Calculated properties

r2SCAN+U gives Ac3MnGa2O9 [C2/m, No. 12] a total magnetic moment per formula unit of 4.00 μB.
r2SCAN+rVV10 predicts that Ag2AuI3 [Cmc21, No. 36] has a magnetic moment per formula unit of 0.00 μB.
PBE+U predicts that Gd5Ga2As [Amm2, No. 38] (remark: another spin order may be lower) has a total magnetic moment of 38.04 μB/formula unit.
r2SCAN+U+rVV10 gives Fe2(SO4)2(OH)2·7H2O [P1, No. 1] a magnetic moment per formula unit of 0.00 μB.
PBEsol predicts that ZnGaHfN3 [Cc] has a total magnetic moment of 0.00 μB/formula unit.
r2SCAN+rVV10 predicts that chalcopyrite CuGaS2 has a magnetic moment per formula unit of 0.00 μB.
r2SCAN predicts that YHSe [P-6m2] has a magnetic moment of 0.00 μB per formula unit.
r2SCAN+U+rVV10 gives CsPbCrCl6 [P312, No. 149] a total spin moment per formula unit of 0.00 μB.